Simulation summary

Zirconium at the yttrium position in Y₂Mo₄O₁₅ [P2₁/c, no. 14] (at the chemical potential limit most favorable to the defect) was studied in r²SCAN with HSE06 band edges (remark: further charges may be stable), where its energy of defect formation with the Fermi level at the gap centre equals -0.52 eV.

Within DFT (r2SCAN), Sc₄RhZnGa₂ [R3̄m, no. 166] is found to have a principal component of the electric field gradient at the rhodium site of 2.51 ×10²¹ V/m², a Rh-site field-gradient asymmetry parameter of 0.00, a principal component of the electric field gradient at the zinc site of -1.09 ×10²¹ V/m², a Zn-site field-gradient asymmetry parameter of 0.00, a Zn quadrupolar coupling magnitude of 3.23 MHz and a position of the highest-frequency peak in the zinc NQR spectrum of 0.968 MHz.

GaIn₄As₃P₂ [R3m, no. 160] (under an applied pressure of 3 GPa) was studied in GFN1-xTB (tight binding), where its mean atomic volume equals 25.1 Å³ per atom.

Within DFT (PBEsol), Zr₆Cr₃Ir₂Pt [Cmmm, no. 65] is found to have a lowest optical-branch frequency at the BZ center (negative for an imaginary mode) of 71.95 1/cm.

Within DFT (r2SCAN), Sr₅MnN₅ [C2/m, no. 12] is found to have a Bader volume averaged over Sr sites of 22.7 Å^3, a Bader volume averaged over Mn sites of 7.9 Å^3 and a Bader volume averaged over N sites of 19.5 Å^3.

Sc₄Cu₂GaAl [R3̄m, no. 166] was studied in DFT (r2SCAN), where its formation energy per atom equals -0.43 eV/atom.

SrLa₂Se₃ [Immm, no. 71] was studied in r²SCAN+rVV10, where its electronic DOS at the Fermi energy equals 0.44 per eV per atom.

Mg2V2O7 [P-1] (+3% biaxial strain in the (001) plane, other dimensions held) was studied in DFT (PBEsol), where its calculated minimum direct band gap equals 2.831 eV.

UMo₂O₈ [Pban, no. 50] was studied in DFT (r2SCAN), where its ρ_calc equals 6.08 g/cc, its energy relative to the most stable decomposition products equals -24 meV atom⁻¹ and its atomization energy per atom equals 6.17 eV/atom. In experiments on UMo2O8 (sedovite), the density is 4.2 g/cm³.

MnCu₄C₂S₂ [P1, no. 1] was studied in r²SCAN+rVV10, where its formation energy per atom equals -0.25 eV/atom.

Within r²SCANh, Ca4GeN4 [I-4] is found to have a magnetization M of 0.00 μB per atom.

A neutral indium-site vacancy (next to 11 In and 1 Sr) in SrIn₈ [I4/mmm, no. 139] (in the indium-rich limit, using a cell of 27 atoms) was studied in DFT (r2SCAN), where its formation energy E_f equals 0.16 eV.